Calculated properties

Compound & Symmetry & Method & Result \\
\hline
SrZnB$_{2}$O$_{5}$ & C2 & r2SCAN & unit cell volume 212.8 Å³; number of atoms in the cell 18 \\
Zr3Ti3N & Fd-3m & r2SCAN & unit-cell volume 1967 Å³; number of formula units Z 16 \\
Nb$_{2}$S$_{3}$ & P$\bar{3}$1m & r2SCAN & unit cell volume (Z = 4) 363.4 Å³; volume per atom 18.17 Å³ \\
PtCu$_{2}$Al & R3m & r2SCAN & volume of the conventional unit cell (hexagonal axes) 312.5 Å³; number of formula units Z 6; volume per atom 13.02 Å³ \\